DFT results

## WO(P2O7) (Pnma)
r²SCAN shifted to the HSE06 gap results
direct optical absorption onset E_onset at 1 μm⁻¹: 3.55 eV
calculated excess of the optical onset over the energy gap: 0.01 eV
absorption coefficient at 589 nm from direct transitions: 0.00 per μm
limiting efficiency of a 0.5-micrometre-thick solar cell based on the direct absorption spectrum: 1.0 %

## tetragonal CrF4Sn (I41md, No. 109)
r²SCAN+U results
Curie point: 33 K
T_MFA: 52 K
Curie-Weiss temperature θCW: 52 K
energy width of the spin-wave spectrum: 13 meV
spin-wave stiffness: 17 meV Å²
exchange stiffness constant: 0.29 pJ/m

## Ti2N2S (I4/mmm), on the lattice of Hf2N2S
DFT-HSE06 results
lowest optical phonon frequency at Γ (imaginary shown as negative): -226.7 cm^-1

## ilmenite-type TiSnO3 (R-3), O vacancy
DD-RSH-CAM results
remark: further charges may be stable
(2+/+) level relative to the valence band maximum: 1.03 eV
(2+/+) level's depth below the conduction band minimum: 1.48 eV
(+/0) level relative to the valence band maximum: 1.41 eV
(+/0) level's depth below the conduction band minimum: 1.10 eV

## Ca2ScOsO6 (P21/c)
HISS results
remark: not the ground state
total magnetic moment per atom: 0.30 Bohr magnetons per atom

## orthorhombic Ba4GaSb (Pnma, No. 62)
DFT-r2SCAN results
calculated E_gap: 0.00 eV

## KSrFeF6 (P312)
r²SCAN+U results
nearest-neighbour Fe–F distance: 1.96 Å
nearest-neighbour Sr–F distance: 2.45 Å
nearest-neighbour K–F distance: 2.54 Å

## K2PdP2 (Cmcm), at 300 K
r²SCAN+rVV10 results
phonon thermal conductivity (κph): 1.2 W/(m·K)
lattice thermal conductivity without isotope scattering: 1.2 W/(m·K)
polycrystalline lattice thermal conductivity (100 nm grain size): 1.0 W/(m·K)
thermal diffusivity of the lattice: 0.82 mm²/s
constant-volume heat capacity: 1.50 MJ/(m³ K)
heat-capacity-weighted anharmonic phonon linewidth as a percentage of frequency: 3.4

## SnGe3O8 (Immm), interstitial Ge, in the growth that favours it most
r²SCAN with HSE06 band edges results
remark: further charges may be stable
formation energy at the VBM for charge state +4: -6.03 eV

## hexagonal CoRh3 (P-6m2, No. 187)
DFT-r2SCAN results
small-sphere absorption in water over the 400–700 nm range: 7.8 μm²/μm³
small-sphere absorption in water over the 700–1350 nm range: 2.1 μm²/μm³

## orthorhombic Ba2O4Th (Pbam, No. 55)
r²SCAN shifted to the HSE06 gap results
long-wavelength refractive index: 1.93
ion-clamped dielectric constant: 3.72
index of refraction at 589 nm: 1.96
long-wavelength refractive-index anisotropy: 0.033
birefringence Δn at 589 nm: 0.037
Vd: 38

## m-hafnium oxide, Y_Hf-In_Hf associate
PBE0 results
remark: the host may rearrange around In_Hf–Y_Hf(0)
(0/2-) level relative to the valence band maximum: 1.56 eV

## Mn3Co3Pt2Ni2 (P4mm)
PET-OMat-S (machine-learned potential) results
lowest optical phonon frequency at Γ (imaginary shown as negative): 49.82 cm^-1

## Ti3O5 (C2/m), (010) surface
DFT-r2SCAN results
vacuum work function: 3.32 eV

## tetragonal tungsten trioxide (P4/ncc, No. 130), uniaxial strain ε = -0.75% along [001]
DFT-PBEsol results
energy at which optical absorption first reaches 10 per micrometre: 1.915 eV
index of refraction at 589 nm: 3.188
index of refraction at 193 nm: 1.139
extinction coefficient at 193 nm: 0.981
experiment: unstrained WO3 (P21/c): refractive index 2.5 (single crystal, 298 K, mean of principal indices, modified Chaulnes method)

## Mg2ScO2(BO3) (Pbam), electrons
HSE06 + spin-orbit coupling results
S at carrier concentration 1e+18 cm⁻³ and T = 300 K: -620 μV K⁻¹
S at carrier concentration 1e+19 cm⁻³ and T = 300 K: -422 μV K⁻¹
S at carrier concentration 1e+20 cm⁻³ and T = 300 K: -234 μV K⁻¹
S at carrier concentration 1e+21 cm⁻³ and T = 300 K: -83 μV K⁻¹